With r²SCAN+U, we obtain for BiNiTaO<sub>6</sub> (space group P4<sub>2</sub>nm) (T = 300 K) a 3rd-order/2nd-order force ratio in percent for thermal displacements with classical statistics of 15, a four-phonon scattering as a percentage of all scattering of heat-carrying phonons of 5 and an off-diagonal contribution to lattice thermal conductivity in percent of 5.
Calculations on LuAsSe (space group Pnma) with r²SCAN with spin–orbit coupling (remark: The undoped crystal's own electrons and holes change the coefficient by 10 μV/K or more up to 10¹⁹ per cm³ at 300 K, up to 10²⁰ at 600 K and up to 10²⁰ at 900 K, and the second set's often at heavier doping and lower temperature too. Those values, of which some even have their sign reversed, hang on the gap, and on giving electrons and holes the same relaxation time. r2SCAN usually makes a gap too narrow) yield an intrinsic Seebeck coefficient along the a axis at 300 K of 119 μV K⁻¹, an intrinsic Seebeck coefficient along the a axis at 600 K of 261 μV K⁻¹, an intrinsic Seebeck coefficient along the a axis at 900 K of 277 μV K⁻¹, an undoped thermopower at 300 K with ∇T along b of -52 μV K⁻¹, an undoped thermopower at 600 K with ∇T along b of -95 μV K⁻¹ and an undoped thermopower at 900 K with ∇T along b of -125 μV K⁻¹.
With r²SCAN, we obtain for the Th<sub>2</sub>Ge<sub>2</sub>NbN<sub>7</sub> (201) surface (space group P-42<sub>1</sub>m) a surface energy per unit area of 1.44 J/m^2.
With r²SCANh, we obtain for substitutional Sb on the As site (next to 1 Al and 3 Ga) in Ga<sub>3</sub>Al<sub>2</sub>PAs<sub>4</sub> (space group Cm) (1 in every 12 substituted) a calculated largest energy gap near the Fermi level of 1.920 eV and a calculated gap between the highest occupied and lowest unoccupied levels of 1.920 eV.
Calculations on Hf<sub>2</sub>VRu (space group P4/mmm) (same cell size and shape as Hf<sub>2</sub>TaRu) with r²SCAN yield an electronic DOS in a window of about ±0.2 eV centered on the Fermi energy of 1.179 states/eV per atom, a mean Fermi speed of 3.296 10⁵ m/s, a Voigt–Reuss–Hill shear modulus of 69.34 GPa, a VRH-averaged elastic modulus E of 175.4 GPa, an elastic stiffness constant C<sub>11</sub> of 263.9 GPa and an elastic stiffness constant C<sub>12</sub> of 69.73 GPa.
Calculations on ScBiO<sub>4</sub> (space group P2/c) with r²SCAN yield a frequency of the lowest Γ-point optical mode (negative values denote imaginary frequencies) of 116.7 cm^-1, a mean high-frequency relative permittivity of 5.420 and a long-wavelength refractive index n<sub>∞</sub> averaged over polarisation directions of 2.328.
With r²SCAN, we obtain for the Sc<sub>4</sub>In<sub>2</sub>O (001) surface (space group I4/mmm) (Sc termination above In) an E<sub>vac</sub> − E<sub>F</sub> of 3.62 eV.
Calculations on Sr<sub>3</sub>IrO<sub>6</sub> (space group R-3) (T = 300 K) with r²SCAN yield a heat-carrier mean free path (median) of 68 nm, a median heat-carrier speed of 2.5 km/s and a median τ<sub>ph</sub> (heat carriers) of 26 ps.
With r²SCAN, we obtain for CaNi<sub>3</sub>PtB (space group P6/mmm) an imaginary part of the interband dielectric function at 0.5 eV of 53, an imaginary part of the interband dielectric function at 0.75 eV of 54, an imaginary part of the interband dielectric function at 1 eV of 39, an imaginary part of the interband dielectric function at 1.25 eV of 30, an imaginary part of the interband dielectric function at 1.5 eV of 21 and an imaginary part of the interband dielectric function at 2 eV of 19.
With r²SCAN, we obtain for ZrPd<sub>2</sub>Pt<sub>5</sub> (space group Fmmm) a per-atom electron population of the occupied Zr(4d) states of 2.8, an occupied Zr 4d band centre relative to E<sub>F</sub> of -3.52 eV, a per-atom electron population of the occupied Pd(4d) states of 9.3, an occupied Pd 4d band centre relative to E<sub>F</sub> of -2.68 eV, a per-atom electron population of the occupied Pt(5d) states of 9.0 and an occupied Pt 5d band centre relative to E<sub>F</sub> of -3.31 eV.
Calculations on Rb<sub>3</sub>Zn<sub>2</sub>PdF<sub>9</sub> (space group P-3m1) with r²SCAN shifted to the HSE06 gap yield a refractive index at 589 nm (E ⊥ c) of 1.60 and a refractive index at 589 nm for light polarized along c of 1.59.
Calculations on NiScTeO<sub>6</sub> (space group P4<sub>2</sub>nm) with r²SCAN+U yield a mean net atomic charge of Ni from Bader analysis of 1.54 e, a mean net atomic charge of Sc from Bader analysis of 2.15 e, a mean net atomic charge of Te from Bader analysis of 3.45 e and a mean net atomic charge of O from Bader analysis of -1.19 e.
Calculations on the calcium dichloride (101) surface (space group P4<sub>2</sub>/mnm) with r²SCAN yield a surface energy per unit area of 0.35 J/m^2.
With r²SCAN, we obtain for Th<sub>2</sub>N<sub>2</sub>Se (space group P-3m1) a unit-cell parameter a of 4.040 Å and a c of 7.194 Å. When Th2N2Se (P-3m1) is measured, a = 4.029, c = 7.156 Å (Ce2O2S type, X-ray diffraction).
Calculations on AuIn<sub>5</sub>Te<sub>8</sub> (space group C2) (T = 600 K) with r²SCAN+rVV10 yield a phonon frequency below which 50% of the heat is carried of 18 cm^-1 and a phonon frequency below which 90% of the heat is carried of 55 cm^-1.
Calculations on BaCaZn (space group Cmcm) with r²SCAN+rVV10 yield an E<sub>coh</sub> of 2.18 eV atom⁻¹ and a mass density of 3.52 g/cm^3.